{"formula": "Ca6AuIn2", "sg": "P-62m", "xc": "r2SCAN meta-GGA", "mean E_vac for a set of vacancies [eV]": 1.17}
{"formula": "LaMg4Rh2", "sg": "P42/mnm", "xc": "r2SCAN meta-GGA", "mean E_vac for a set of vacancies [eV]": 1.47}